Computed values

Calculations on Sb2Te2Se [R3m] (temperature: 300) with scattering in proportion to the density of states in r2SCAN with spin-orbit coupling yield a Seebeck coefficient without doping at 300 K, with scattering in proportion to the density of states of -22 μV/K. With DFT (r2SCAN), we obtain for NaCl-type SnP a phonon-limited resistivity at 300 K of 9.1 μΩ cm. Calculations on YO(OH) [P21/m] with DFT-PBE yield a density of 4.49 g/cm³, an energy above competing phases of -11 meV/atom and a cohesive energy of 5.82 eV/atom. With DFT (r2SCAN), we obtain for NbWO4 [P2_1] a volume of 11.4 Å³/atom. Calculations on ordered K0.5Na0.5Si4 [P3m1] with r2SCAN+rVV10 yield a bulk modulus of 34 GPa. With r2SCAN+U, we obtain for Cs3NiO2(O2)2 [P-1] a formation energy of -1.11 eV/atom. Calculations on Na2ZnGe [F-43m] with PET-OMat-S (machine-learned potential) (remark: without LO-TO splitting) yield a highest zone-center phonon frequency of 201 cm-1. With DFT (r2SCAN), we obtain for CrReO6 [P1] a volume of 13.2 Å³/atom.